First-principles data

rVV10 run on ScBrI₂ (space group C2/m, no. 12) finished: wavenumber of the lowest-lying optical phonon at the Brillouin zone centre (negative if imaginary) = 34.43 1/cm
PET-OMAD-S (machine-learned potential) run on Ag₁₂In₃Bi (space group Im3̄m, no. 229) finished: wavenumber of the lowest-lying optical phonon at the Brillouin zone centre (negative if imaginary) = 52.01 1/cm
DFT (LDA) run on K2PbSnAs2 (space group P3m1) finished: wavenumber of the lowest-lying optical phonon at the Brillouin zone centre (negative if imaginary) = 35.73 1/cm
PET-OMAD-S (machine-learned potential) run on BaIr₂Ga₅ (space group Immm, no. 71) finished: wavenumber of the lowest-lying optical phonon at the Brillouin zone centre (negative if imaginary) = -49.59 1/cm